DFT results

Compound & Symmetry & Functional & Result \\
\hline
La₃Mg₇Pt₄ & C2/m & r²SCAN & shortest Mg–Pt bond length 2.68 Å; shortest La–Pt bond length 3.05 Å \\
YbMnO3 & P63cm & r2SCAN+U & shortest Mn–O bond length 1.88 Å; shortest Yb–O bond length 2.24 Å \\
LaPd4Au & F-43m & r²SCAN & distance between nearest palladium atoms 2.67 Å; shortest La–Pd bond length 3.15 Å; shortest Pd–Au bond length 3.15 Å \\
K₃Mn₂Cl₇ & I4/mmm & r2SCAN+U+rVV10 & shortest Mn–Cl bond length 2.47 Å; shortest K–Cl bond length 3.06 Å \\
LaPd₆Au₅ & Immm & r²SCAN & shortest Pd–Au bond length 2.77 Å; shortest La–Pd bond length 2.90 Å \\
SrAgF₆ & R3̄m & r²SCAN & shortest Ag–F bond length 1.98 Å; shortest Sr–F bond length 2.68 Å \\
Ti₂AgAl₃ & R3̄m & r²SCAN & shortest Ag–Al bond length 2.55 Å; distance between nearest titanium atoms 2.94 Å \\
Nb₅Bi₄ & I4/m & r²SCAN & shortest Nb–Bi bond length 2.89 Å; distance between nearest niobium atoms 2.95 Å \\
C₁₂H₁₆O₂ & P1̄ & r2SCAN+rVV10 & shortest C–H bond length 1.09 Å; shortest C–O bond length 1.21 Å; distance between nearest carbon atoms 1.51 Å \\
La₂Au₆Sn & P3̄m1 & r²SCAN & shortest Au–Sn bond length 2.79 Å; shortest La–Au bond length 3.23 Å \\
Y₂Co₁₂Si₇ & P6̄ & r²SCAN & shortest Co–Si bond length 2.17 Å; shortest Y–Si bond length 2.91 Å \\
TlAlO₂ & Fd3̄m & r²SCAN & shortest Al–O bond length 1.73 Å; shortest Tl–O bond length 3.32 Å \\
LiTlCd₂Br₆ & C2/c & r2SCAN+rVV10 & shortest Li–Br bond length 2.48 Å; shortest Cd–Br bond length 2.58 Å; shortest Tl–Br bond length 3.23 Å \\
Sc₂Pt₄GaGe & Amm2 & r²SCAN & shortest Pt–Ge bond length 2.52 Å; shortest Pt–Ga bond length 2.54 Å; shortest Sc–Pt bond length 2.86 Å \\
K₃Y₃ZrTe₈ & R3̄m & r2SCAN+rVV10 & shortest Zr–Te bond length 2.96 Å; shortest Y–Te bond length 3.07 Å; shortest K–Te bond length 3.46 Å \\
Ti₂Mn₃Co & R3̄m & r²SCAN & shortest Mn–Co bond length 2.42 Å; shortest Ti–Mn bond length 2.82 Å \\
PdSeO₃ & C2/m & r2SCAN+rVV10 & shortest Se–O bond length 1.68 Å; shortest Pd–O bond length 2.01 Å \\
NaAg(CN)₂ & C2/c & r²SCAN & shortest C–N bond length 1.16 Å; shortest Ag–C bond length 2.04 Å; shortest Na–N bond length 2.48 Å \\
Sc₂AuAl & P4/mmm & r²SCAN & shortest Sc–Al bond length 2.94 Å; shortest Sc–Au bond length 2.94 Å \\
Rh₂CuIn & Fm3̄m & r²SCAN & shortest Rh–Cu bond length 2.67 Å; shortest Rh–In bond length 2.67 Å \\
Pt₅Ge & C2/m & r²SCAN & shortest Pt–Ge bond length 2.67 Å; distance between nearest platinum atoms 2.69 Å \\
HgBi₂ & C2/c & r2SCAN+rVV10 & shortest Hg–Bi bond length 3.02 Å \\
CaAu₂Al & R3̄m & r²SCAN & shortest Au–Al bond length 2.64 Å; shortest Ca–Au bond length 3.14 Å \\
Cs₂Be₃S₄ & Ibam & r²SCAN & shortest Be–S bond length 2.15 Å; shortest Cs–S bond length 3.48 Å \\